## C15 NbCo2 [Fd-3m]
PBEsol+DMFT results
linear specific heat coefficient γ: 13.896 mJ/(mol K²)
expt.: Sommerfeld coefficient = 18.9 mJ/(mol K²) (MgCu2 type)

## (010) Zr2Ti2C3 surface [C2/m], 4.8 Å slab
PBEsol+DMFT results
linear specific heat coefficient γ: 10.213 mJ/(mol K²)

## CrCo2CuN [P4/mmm]
PBEsol+DMFT results
linear specific heat coefficient γ: 43.025 mJ/(mol K²)

## NiSbTe [P213]
PBEsol+DMFT results
linear specific heat coefficient γ: 4.206 mJ/(mol K²)

## SmNiSi [I41md]
PBEsol+DMFT results
linear specific heat coefficient γ: 6.012 mJ/(mol K²)

## Ta2Cr3C2N3 [P3m1], -1.5% biaxial strain in the (0001) plane
PBEsol+DMFT results
linear specific heat coefficient γ: 7.51 mJ/(mol K²)

## BaRh2GaAs [I4mm], -0.5% (100) biaxial strain
PBEsol+DMFT results
linear specific heat coefficient γ: 3.540 mJ/(mol K²)

## W3MoN4 [Pm]
PBEsol+DMFT results
linear specific heat coefficient γ: 14.832 mJ/(mol K²)

## Hf2Mo2C3 [C2/m]
PBEsol+DMFT results
linear specific heat coefficient γ: 7.406 mJ/(mol K²)

## Co3NiCu8 [P-3m1]
PBEsol+DMFT results
linear specific heat coefficient γ: 132.8 mJ/(mol K²)

## Mo2IrNiGe2 [P-4m2], (001) surface, 6.3 Å film
PBEsol+DMFT results
linear specific heat coefficient γ: 50.106 mJ/(mol K²)

## CoPt7Ge4 [Pm]
PBEsol+DMFT results
linear specific heat coefficient γ: 10.32 mJ/(mol K²)

## V4WC4 [I4/m]
PBEsol+DMFT results
linear specific heat coefficient γ: 11.763 mJ/(mol K²)

## Co2NiAl2 [R3m]
PBEsol+DMFT results
linear specific heat coefficient γ: 45.770 mJ/(mol K²)

## MnV4Co2Pd [I4/mmm], constrained to the MnFe4Co2Pd lattice
PBEsol+DMFT results
linear specific heat coefficient γ: 77.664 mJ/(mol K²)

## HfRu3C [Pm-3m]
PBEsol+DMFT results
linear specific heat coefficient γ: 4.255 mJ/(mol K²)